First-principles data

[DFT (r2SCAN)] LiY4Ru3 (P4/mmm, No. 123): Bader volume averaged over Li sites = 3.7 Å3, Bader volume averaged over Y sites = 16.6 Å3, Bader volume averaged over Ru sites = 30.8 Å3
[DFT (r2SCAN)] Y2Ag2In (P4/mbm, No. 127): Bader volume averaged over Y sites = 16.9 Å3, Bader volume averaged over Ag sites = 27.1 Å3, Bader volume averaged over In sites = 31.1 Å3
[DFT (r2SCAN)] Fe14ZnAl (P4/mmm): shear modulus = 55.2 GPa, Young's modulus of elasticity = 149 GPa, Poisson's coefficient ν = 0.35, crystallographic density Dx = 7.63 g/cm^3, modulus of hydrostatic compression = 163 GPa, elastic anisotropy (universal index) = 5.6
[hybrid DFT (HSE06)] Ga4AlP5 (I-4m2), at 3 GPa (remark: doubtful): refractive index at a wavelength of 193 nm = 2.121
[TASK] Ti2PtAl3 (R-3m): density of states within about 0.2 eV of the Fermi energy = 0.740 states/eV per atom
[r²SCAN+rVV10] K2Pu2SnS6 (C2/m, No. 12): potassium 3p occupation number per atom = 6.0, centroid of the occupied K 3p PDOS (E_VBM = 0) = -14.21 eV, plutonium 6d occupation number per atom = 2.0, plutonium 5f occupation number per atom = 5.3, centroid of the occupied Pu 5f PDOS (E_VBM = 0) = -0.72 eV, tin 5s occupation number per atom = 1.2
[DFT (r2SCAN)] La2MgGe3 (Pnma, No. 62): Bader volume averaged over La sites = 24.1 Å3, Bader volume averaged over Mg sites = 7.2 Å3, Bader volume averaged over Ge sites = 32.0 Å3
[r²SCAN+rVV10] Ba3MnNpS6 (R-3c): max. atomic-sphere spin moment ms = 4.28 μ_B, altermagnetic stabilisation energy, min E_other − min EAM = -4.0 meV per magnetic atom
[r²SCAN+U] CuZn2F6 (Pnnm): mean atomic volume = 12.1 Å³ per atom
[r²SCAN with HSE06 band edges] columbite-type MgV2O6 (Pbcn, No. 60), O_{i} center, in the growth limit that most favours this defect (remark: further charges may be stable): formation energy at the VBM for charge state +2 = 0.86 eV, formation energy at the VBM for charge state +1 = 1.87 eV, formation energy at the VBM for charge state 0 = 3.42 eV
[r²SCAN+rVV10] C18H22I2N2O7 (C2): calculated smallest direct gap = 3.93 eV, calculated Eg (with SOC) = 3.82 eV
[BEEF-vdW] CaNiSi3 (I4mm, No. 107), (100) slab, 8.1 Å slab: density of states within about 0.2 eV of the Fermi energy = 0.412 states/eV per atom